crystal; symmetry; functional; unit cell volume [Å³]; number of formula units Z
TeO2 (tellurium dioxide); C2/c; PET-OMat-S+D3(BJ) (machine-learned potential); 188.1; 4